Simulation summary

| formula | space group | system | functional | remark | ε_s | expt. |
|---|---|---|---|---|---|---|
| Mg3Si5As6 | R3, no. 146 | - | r2SCANh | - | 10 | - |
| AgAlS2 | Pna2_1, no. 33 | - | r2SCAN+D4 | - | 8 | - |
| ZnAl2ZrN4 | Pm, no. 6 | - | PBEsol | - | 11 | - |
| spinel ZnGa2O4 | - | - | r2SCAN+D3(BJ)-ATM | - | 10 | static permittivity 9.8 (spinel, ceramic) |
| La3WO6(BO3) | P63 | - | r2SCAN | - | 18 | - |
| La3TaO7 | P-1, no. 2 | - | r2SCAN | - | 35 | - |
| Mg4Te3Se | R3m, no. 160 | - | r2SCAN and r2SCAN+rVV10 | - | 7 | - |
| SrSeO4 | P21/c | - | r2SCAN | - | 8 | - |
| Zn3AsBr2Cl | Pm, no. 6 | - | r2SCAN | - | 8 | - |
| FrAuS | Cmcm | - | r2SCAN+D3(BJ)-ATM | - | 8 | - |
| MnAu2F8 | P2_1/c, no. 14 | - | r2SCAN+U and HSE06 | - | 6 | - |
| Ti4Pt4Pb3Si | Amm2, no. 38 | - | PBEsol | doubtful | 28 | - |
| Be6S5O | P31m | - | PBEsol+D3(BJ) | - | 8 | - |
| Sr4MoO6 | C2/c | - | r2SCAN+U and HSE06 | - | 17 | - |
| Mg2CdZnS4 | Amm2, no. 38 | - | PBEsol | - | 8 | - |
| BaAl2SiS6 | P1, no. 1 | - | r2SCAN | - | 12 | - |
| NaYP2S6 | P-1, no. 2 | - | r2SCAN | - | 10 | - |
| MgTiO(BO3) | P2_1/c, no. 14 | - | r2SCAN+U and HSE06 | - | 11 | - |
| rutile TiO2 | P42/mnm | - | r2SCAN+U | - | 162 | static permittivity 90 (rutile, microwave substrate) |
| Ga4SnSb2Te | I-42m, no. 121 | - | r2SCAN and r2SCAN+rVV10 | - | 17 | - |
| CaYAl3O7 | P2_1, no. 4 | - | r2SCAN | - | 12 | - |
| Mg4Te3S | P-43m, no. 215 | - | PBEsol | - | 8 | - |
| LiMgPO4 | Pnma, no. 62 | - | r2SCAN | - | 7 | static permittivity 6.4 (ceramic, microwave, sintered at 950 C for 2 h) |
| IrP3O9 | P-1 | - | r2SCAN | - | 5 | - |
| Dy3Ga5O12 | Ia-3d, no. 230 | - | r2SCAN0 | - | 12 | static permittivity 12.15 (ceramic, at 14.6 GHz) |
| La6UO12 | R-3 | +1% biaxial strain in the (0001) plane | PBEsol | - | 19 | - |
| KNaBa2Br6 | R3, no. 146 | +1.5% equibiaxial strain in (0001), other strain components zero | PBEsol | - | 7 | - |
| Cs6OTe2 | P-3m1 | - | PBEsol | - | 12 | - |
| SrPtF6 | P-31c | - | r2SCAN | - | 5 | - |
| CsAcSSe | R3m, no. 160 | - | PBEsol | - | 12 | - |
| SrAlH5 | Pbcm, no. 57 | - | r2SCAN | - | 14 | - |
| Ba5In4Te4S7 | Imm2, no. 44 | - | r2SCAN and r2SCAN+rVV10 | - | 12 | - |